rSCAN gives hexagonal BaAuSi in P-6m2 a volume of the unit cell (3 atoms) of 81.62 Å³ and a volume per atom of 27.21 Å³.
MACE-MPA-0 (machine-learned potential) predicts that tetragonal HgSe in P42/mnm has a volume of the unit cell of 262.6 Å³ and a number of atoms in the cell of 8.
r²SCAN+rVV10 gives Ba3FeS5 in I4/mcm a volume of the unit cell of 951.1 Å³, a number of atoms in the cell of 36 and a volume per atom of 26.42 Å³.
HSE06 hybrid DFT predicts that triclinic Ag4AlGa3Te8 in P1 has a volume of the unit cell of 487.5 Å³, a number of formula units Z of 1 and a volume per atom of 30.47 Å³.
DFT (PBE) predicts that trigonal Pb2ZnS2Se in P3m1 has a volume of the unit cell of 152.0 Å³ and a number of formula units Z of 1.
r²SCAN+rVV10 gives cubic Lu2AgHg in Fm-3m a volume of the unit cell (16 atoms) of 360.0 Å³ and a volume per atom of 22.50 Å³.
SevenNet-0 (machine-learned potential) predicts that tetragonal CdMg5Sb4 in P-42m has a volume of the unit cell of 296.7 Å³, a number of formula units Z of 1 and a volume per atom of 29.67 Å³.
r²SCAN+D3(BJ) predicts that monoclinic C16H6F4N2O2 in P21/c has a volume of the unit cell (Z = 2) of 600.4 Å³ and a volume per atom of 10.01 Å³.
DFT (PBE) gives rhombohedral GaLuO3 in R-3 a volume of the unit cell (hexagonal axes) of 353.5 Å³, a number of formula units Z of 6 and a volume per atom of 11.78 Å³.
HSE06 hybrid DFT predicts that orthorhombic AgAl5 in Pmmm has a volume of the unit cell (Z = 1) of 99.39 Å³.
HISS gives NbMoB2 in Pmc21 a volume of the unit cell (Z = 2) of 84.80 Å³.
r2SCAN meta-GGA predicts that tetragonal Ba2ZnGa3Al4 in P-4m2 has a volume of the unit cell of 225.1 Å³, a number of formula units Z of 1 and a volume per atom of 22.51 Å³.
r2SCAN meta-GGA predicts that Ca3Au2Zn2Sb4 in P-3m1 has a volume of the unit cell of 283.8 Å³ and a number of atoms in the cell of 11.
r2SCAN meta-GGA predicts that trigonal ScHfW3C5 in P3m1 has a volume of the unit cell of 109.8 Å³, a number of atoms in the cell of 10 and a volume per atom of 10.98 Å³.
r²SCAN+rVV10 predicts that YBiTe in I4/mmm has a volume of the unit cell (Z = 4) of 355.7 Å³.
r2SCAN meta-GGA predicts that tetragonal TaPt6Zn in P4/mmm has a volume of the unit cell (8 atoms) of 121.5 Å³ and a volume per atom of 15.19 Å³.
rVV10 predicts that HfMoS2Te2 in P3m1 has a volume of the unit cell (Z = 1) of 146.3 Å³ and a volume per atom of 24.38 Å³.
r²SCAN+rVV10 gives PtBrCl in P-1 a volume of the unit cell (Z = 2) of 150.6 Å³.
r²SCAN+rVV10 gives Li2PbTeO6 in Pnn2 a volume of the unit cell (Z = 2) of 228.2 Å³.
DFT (PBEsol) predicts that tetragonal Mn5ZnGa4 in P4/mmm has a volume of the unit cell of 127.4 Å³ and a number of formula units Z of 1.
B1WC predicts that PbO in Pm-3m has a volume of the unit cell of 31.02 Å³ and a number of atoms in the cell of 2.
PET-OMAD-S (machine-learned potential) gives B19 VPt in Pmma a volume of the unit cell (Z = 2) of 55.04 Å³.
BEEF-vdW predicts that PtTa2S4Se2 in C2/m has a volume of the unit cell (18 atoms) of 402.0 Å³.
r2SCAN meta-GGA predicts that tetragonal Pd5Cu3 in P4/mmm has a volume of the unit cell of 109.5 Å³, a number of atoms in the cell of 8 and a volume per atom of 13.68 Å³.